DFT results

titanium rhodium germanide (TiRhGe) (space group P$\bar{6}$2m, hexagonal) by GGA-PBEsol => unit cell volume (9 atoms) 133.4 Å³
Sb$_2$Se$_6$W (space group Aea2, orthorhombic) by PET-OMAD-S (machine-learned potential) => unit cell volume (Z = 4) 944.6 Å³
niobium manganese nickel carbide (Nb$_6$Mn$_3$Ni$_3$C$_2$) (space group Imm2, orthorhombic) by GGA-PBE => unit cell volume (56 atoms) 742.6 Å³
intermetallic SrRuGa$_3$ (space group I4mm, tetragonal) by LAK => unit cell volume 211.8 Å³, number of formula units Z 2
intermetallic Pd$_2$Cu$_2$InSn (space group I4mm, tetragonal) by r²SCAN => unit cell volume 199.9 Å³, number of formula units Z 2
LiOH (lithium hydroxide) (space group P4/nmm, tetragonal) by r2SCAN+rVV10 => unit cell volume (6 atoms) 51.00 Å³, volume per atom 8.500 Å³
titanium platinum iridium silicide (TiPtIr$_2$Si$_4$) (space group Pm, monoclinic) by GGA-PBEsol => unit cell volume (8 atoms) 118.2 Å³
BaO$_6$Si$_2$Sr (space group P2$_1$, monoclinic) by r²SCAN => unit cell volume 303.6 Å³, number of atoms in the cell 20, volume per atom 15.18 Å³
beta-tungsten trioxide (space group Pbcn, orthorhombic) by HSE06 => unit cell volume (32 atoms) 441.3 Å³
intermetallic YTi$_2$Co$_2$ (space group Fmmm, orthorhombic) by BEEF-vdW => unit cell volume 341.1 Å³, number of atoms in the cell 20, volume per atom 17.06 Å³
magnesium mercury sulfide (MgHg$_4$S$_5$) (space group I$\bar{4}$m2, tetragonal) by r²SCAN => unit cell volume 506.3 Å³, number of atoms in the cell 20
C$_6$Ca$_2$MgN$_6$O$_6$ (space group R$\bar{3}$, rhombohedral) by optB88-vdW => unit cell volume (hexagonal axes) 630.5 Å³, number of atoms in the cell 63
zinc zirconium oxide (Zn$_2$ZrO$_4$) (space group Imma, orthorhombic) by HSE06 => unit cell volume (28 atoms) 333.0 Å³
intermetallic V$_2$Al$_5$ (space group P4/mbm, tetragonal) by PET-OMat-S (machine-learned potential) => unit cell volume 220.6 Å³, number of formula units Z 2
indium gallium antimonide (In$_3$GaSb$_4$) (space group R3m, rhombohedral) by PET-OMAD-S (machine-learned potential) => unit cell volume (hexagonal axes, 24 atoms) 793.8 Å³, volume per atom 33.07 Å³
K$_2$S$_7$Sb$_4$ (space group R$\bar{3}$m, rhombohedral) by r²SCAN => unit cell volume (hexagonal axes) 1002 Å³, number of formula units Z 3